* W6Mo (R-3m): r2SCAN+D4 bulk modulus 317 GPa